First-principles data

Ga₃BP₄ (P4̄m2, no. 115)
functional: OFR2
cell volume (8 atoms): 142.0 Å³

TiNbRu3Al3 (Pmm2)
functional: OFR2
cell volume: 116.9 Å³
number of formula units Z: 1

MnFe (P4/mmm)
functional: TM
cell volume: 20.53 Å³
number of atoms in the cell: 2
volume per atom: 10.27 Å³

palmierite-type Ba₃V₂O₈
functional: r2SCANh
cell volume (hexagonal axes): 616.2 Å³
number of formula units Z: 3
volume per atom: 15.80 Å³